DFT results

| compound | symmetry | functional | result |
|---|---|---|---|
| MnFeNiO4 | Imma | PBE+U | conventional cell volume (28 atoms) 301.6 Å³ |
| TiTaRuCo3 | R3m | HSEsol | unit-cell volume (hexagonal axes, Z = 3) 224.1 Å³; volume per atom 12.45 Å³ |
| SrMg3Ga | Cmcm | PBEsol | unit-cell volume 522.5 Å³; number of atoms in the cell 20 |
| KPtSn3 | I4mm | r2SCAN | unit-cell volume 268.5 Å³; number of formula units Z 2 |
| Ba2Sn3Ge3 | P-6m2 | r2SCAN | unit-cell volume (8 atoms) 238.3 Å³; volume per atom 29.79 Å³ |
| CaPtP | P-6m2 | r2SCAN | unit-cell volume 59.83 Å³; number of atoms in the cell 3 |
| Rb2BrI | P4/mmm | PBE | unit cell volume 193.0 Å³; number of formula units Z 1 |
| LiYTe2 | P4/mmm | r2SCAN | unit-cell volume 115.0 Å³; number of atoms in the cell 4; volume per atom 28.75 Å³ |
| V13O16 | I-43m | r2SCAN | unit cell volume (58 atoms) 591.0 Å³ |
| γ''-iron mononitride | - | PBE | cell volume V 76.89 Å³; number of formula units Z 4 |
| SrS4 | P2/m | PBEsol | unit cell volume (Z = 1) 116.8 Å³ |
| Au2Sb | P4/nmm | PBE | volume of the unit cell 129.1 Å³; number of atoms in the cell 6 |
| LaY2ZrO | P4/mmm | LDA | cell volume (5 atoms) 110.2 Å³; volume per atom 22.04 Å³ |
| MoZr5N6 | P-6m2 | PBEsol | volume of the conventional unit cell (Z = 1) 137.2 Å³ |
| Dy2Cd7 | P-3m1 | r2SCAN | unit cell volume (9 atoms) 203.0 Å³ |
| MgYScPd3 | I4/mmm | LDA | conventional cell volume (24 atoms) 419.2 Å³; volume per atom 17.47 Å³ |